## Pb$_5$V$_4$SnO$_{15}$ in Cm, no. 8
PBE+U results
total magnetic moment: 0.00 μB/formula unit

## YSnSbO6 in Pna21
r²SCAN results
total magnetic moment: 0.00 μB/formula unit

## BaSbO3 in R-3
r²SCAN+rVV10 results
total magnetic moment: 0.00 μB/formula unit

## LiTlAlF$_5$ in Pc, no. 7
r²SCAN results
total magnetic moment: 0.00 μB/formula unit

## Ag$_6$Be$_2$GaSn$_2$MoTe$_{12}$ in Fmm2, no. 42
r²SCAN+rVV10 results
remark: the magnetic order is undecided
total magnetic moment: 0.93 μB/formula unit

## LiEuF$_3$ in P6$_3$/m, no. 176
HSE06 results
total magnetic moment: 7.0 μB/formula unit

## CaMnAs in P4/nmm, no. 129
rVV10 results
total magnetic moment: 2.11 μB/formula unit

## Ti$_3$VO$_8$ in P$\bar{4}$m2, no. 115
GGA-PBE results
remark: another spin order may be lower
total magnetic moment: 0.98 μB/formula unit

## BeMn$_3$Te$_4$ in P3m1, no. 156
AM05 results
remark: not the ground state
total magnetic moment: 14.91 μB/formula unit

## Y$_3$CrC$_3$ in Cmcm, no. 63
r²SCAN+rVV10 results
total magnetic moment: 0.58 μB/formula unit

## CoPt$_2$Cu in P4/mmm, no. 123
r²SCAN results
remark: other calculations of this phase find no net moment
total magnetic moment: 2.60 μB/formula unit

## CaSnTe$_2$ in R$\bar{3}$m, no. 166
r²SCAN results
total magnetic moment: 0.00 μB/formula unit

## KFe$_3$Ti$_3$NbO$_{12}$ in R3, no. 146
r²SCAN+U results
remark: the magnetic order is undecided
total magnetic moment: 12.0 μB/formula unit

## CrMo$_2$WPt$_4$Pd$_4$ in Pmm2, no. 25
MS1 results
remark: another spin order may be lower
total magnetic moment: 2.35 μB/formula unit

## Ca$_2$CoSi in Fmm2, no. 42
r²SCAN+rVV10 results
total magnetic moment: 0.00 μB/formula unit

## SrYS$_2$ in R$\bar{3}$m, no. 166
GGA-PBEsol results
total magnetic moment: 0.00 μB/formula unit

## Ca$_2$LuI$_6$ in P2/m, no. 10
r²SCAN+rVV10 results
total magnetic moment: 0.00 μB/formula unit

## YTi$_6$Sn$_4$ in R$\bar{3}$m, no. 166
r²SCAN results
total magnetic moment: 6.51 μB/formula unit

## Th$_3$Be$_2$Ge$_2$C in R$\bar{3}$m, no. 166
r²SCAN results
total magnetic moment: 0.00 μB/formula unit

## VMoO$_2$ in Pc, no. 7
r²SCAN+U results
total magnetic moment: 0.00 μB/formula unit

## Ta2VSnC2S2 in R-3m
r²SCAN results
total magnetic moment: 0.00 μB/formula unit

## Mg$_7$Si$_3$O$_{13}$ in P$\bar{4}$3n, no. 218
r²SCAN+rVV10 results
total magnetic moment: 0.00 μB/formula unit

## Ag$_2$FeO$_4$ in Fd$\bar{3}$m, no. 227
r²SCAN results
total magnetic moment: 0.00 μB/formula unit

## Co$_4$NiCu in P$\bar{6}$, no. 174
HSE06 results
total magnetic moment: 8.53 μB/formula unit